We ran r2SCAN on Sr2NpPuO6 (space group P21/c) and found that its hull distance is 9 meV per atom, its crystal binding energy relative to isolated atoms is 6.21 eV per atom, its D_calc is 7.92 g/cm³ and its spin-orbit-corrected formation energy per atom is -3.404 eV per atom.
We ran r²SCAN+rVV10 on monoclinic Hg₂TeO₄ (space group C2/c) and found that its hull distance is 9 meV per atom, its crystal binding energy relative to isolated atoms is 2.97 eV per atom, its D_calc is 8.50 g/cm³ and its spin-orbit-corrected formation energy per atom is -0.759 eV per atom.
When FrNdCdSe3 (space group Cmcm) is calculated with r²SCAN+rVV10 (remark: 4f levels left out), the hull distance is 0.0 meV per atom, the D_calc is 5.98 g/cm³ and the spin-orbit-corrected formation energy per atom is -1.581 eV per atom.
We ran r2SCAN on monoclinic Na₃MnRh₂S₆ (space group C2/m) and found that its hull distance is 27 meV per atom, its crystal binding energy relative to isolated atoms is 3.90 eV per atom and its D_calc is 4.03 g/cm³.